DFT results

r2SCAN+U gives BiFeSc2O6 (R3) a mh* (ab plane) of 3.7 m0 and a mh* along c of 2.8 m0.
DFT-r2SCAN predicts that CrTi5N6 (C2/m) has a K0 of 290 GPa.
DFT-r2SCAN gives MgCu4Sb2 (P42/mnm) a Fermi-level DOS projected onto Cu 3d orbitals (per eV per Cu atom) of 0.081, a Fermi-level DOS projected onto Sb 5s orbitals (per eV per Sb atom) of 0.039 and a Fermi-level DOS projected onto Sb 5p orbitals (per eV per Sb atom) of 0.32.
DFT-r2SCAN gives La2RhAgIn (P21/m) an Im ε_inter at ħω = 3 eV of 14 and an Im ε_inter at ħω = 5 eV of 6.6.
DFT-r2SCAN gives a neutral Mg vacancy in geikielite (MgTiO3) (R-3) (Mg-rich) a ΔM_tot of 0.0 Bohr magnetons.
DFT-r2SCAN predicts that Ti4Mn3Ga (Pmmm) has an average Bader volume per Ti atom of 11.0 Å^3, an average Bader volume per Mn atom of 17.5 Å^3 and an average Bader volume per Ga atom of 19.4 Å^3.
DFT-r2SCAN predicts that Ba in Pd at 850 K has a grain boundary segregation free energy of -1.266 eV, an E_seg at the most stable site of -1.746 eV and a misfit volume ΔV of 16.845 Å^3.
r2SCAN with hybrid band edges gives 4H-SiC with an a-Hf0.7Ge0.3O2 overlayer (remark: a learned potential made the glass; this method failed a lab check: barrier for electrons) a conduction-edge offset (Hf0.7Ge0.3O2 relative to 4H-SiC) of 0.836 eV.
r2SCAN+rVV10 predicts that TiN(001) on Mo-ended Mo3Si(110) (A15 structure) has a work of separation (WoS) of 2.67 J m⁻², a work of adhesion (lesser of the work of separation and twice the metal surface energy) of 2.67 J m⁻² and a metal–substrate distance of 2.03 Å.
r2SCAN+U gives Ni16AlSn15O48 (R3) an enthalpy of formation of -1.6 eV/atom.
DFT-r2SCAN gives CsCl-type IrGa a magnetization M of 0.0 μB per atom.
DFT-HSE06 gives O as an interstitial at the interface of TiGe2(010) on Ge(001) (1.24×10¹⁴ per cm²) (remark: another sort of site lies lower; an idealized interface; the same calculation in r2SCAN failed its lab check) an n-type Schottky barrier ΦBn of 0.69 eV and a barrier height for hole injection from the contact of 0.06 eV.
DFT-HSE06 gives Pt2SiGe2 (Cm) a theoretical band-gap energy of 0.0 eV.
DFT-r2SCAN gives SmCoSi (P4/nmm) a plasma energy ħω_p of 2.31 eV, a root-mean-square Fermi velocity of 3.18 ×10⁵ m/s, a ρλ of 33.0 ×10⁻¹⁶ Ω m², a smallest principal plasma frequency of 1.82 eV, a maximum plasma energy ħω_p of 2.52 eV and an electrical resistivity times electron mean free path (ρ·λ) for transport along the best axis of 28.7 ×10⁻¹⁶ Ω m².
DFT-PBEsol predicts that PtRh (R-3m) has a density of states within about 0.2 eV of the Fermi energy of 1.670 states/eV per atom, a mean Fermi speed of 4.303 10⁵ m/s, a shear modulus (VRH average) of 124.6 GPa, a Hill-averaged Young's modulus of 327.4 GPa, an elastic constant C11 of 460.1 GPa and an elastic constant C12 of 219.6 GPa.
DFT-r2SCAN gives the (101) surface of BaMnPF (P4/nmm) (ending in P over MnF, from the bulk band edges) an E_vac − E_CBM of 2.9 eV.
r2SCAN+U predicts that MnP2O7 (P-1) has an electron effective mass m* of 6.20 m0.
r2SCAN+rVV10, against HSE06's band edges predicts that an interstitial hydrogen atom in Be4Te3Se (I-42m) has a donor ionisation energy (EC − ED) of 1.85 eV, an acceptor level position above Ev of 0.89 eV, a depth ΔE of the deepest defect level from the closer of Ec and Ev of 0.89 eV and an E_f(H_i⁺, EF = E_VBM) of 1.47 eV.
r2SCAN+rVV10 gives Ba4LaS5 (I4/m) a theoretical band-gap energy of 0.0 eV.
r2SCAN with HSE06 band edges gives arsenic at the silicon position in chalcopyrite ZnSiP2 (I-42d) a number of unpaired electrons per defect of charge +1 of 0.00, a number of unpaired electrons per defect of charge 0 of 1 and a number of unpaired electrons per defect of charge -1 of 0.00.
r2SCAN + spin-orbit coupling predicts that AuAlTe2 (Pccm) has an intrinsic Seebeck coefficient at 600 K with DOS scattering of -531 μV K⁻¹ and an intrinsic Seebeck coefficient at 900 K with DOS scattering of -396 μV K⁻¹.
r2SCAN+rVV10 predicts that C12H12HoNaO12 (C2221) has a mdh* of 5.5 m0, a valence-band effective DOS at 300 K of 3.3e+20 cm^-3 and a splitting of the top two valence bands of 0.28 eV.
r2SCAN + spin-orbit coupling predicts that p-type transport in IrP2 (P21/c) (remark: The undoped crystal's own electrons and holes change the coefficient by 10 μV/K or more up to 10¹⁹ per cm³ at 900 K, and the second set's often at heavier doping and lower temperature too. Those values hang on the gap, and on giving electrons and holes the same relaxation time. r2SCAN usually makes a gap too narrow. HSE06 gives these bands a gap of 1.17 eV) has a 900 K Seebeck coefficient when doped to 1e+18 carriers per cubic centimeter of 360 μV K⁻¹, a 900 K Seebeck coefficient when doped to 1e+19 carriers per cubic centimeter of 488 μV K⁻¹, a 900 K Seebeck coefficient when doped to 1e+20 carriers per cubic centimeter of 310 μV K⁻¹ and a 900 K Seebeck coefficient when doped to 1e+21 carriers per cubic centimeter of 139 μV K⁻¹.
HISS gives the (100) surface of Al6P5Sb (C2) (11.8 Å film) an E_vac − E_CBM of 4.2 eV.